First-principles data

HfNbNiP (space group P2_1/m) was studied in r²SCAN, where its Ni–P nearest-neighbor distance equals 2.24 angstrom, its Nb–P nearest-neighbor distance equals 2.58 angstrom and its Hf–Ni nearest-neighbor distance equals 2.64 angstrom.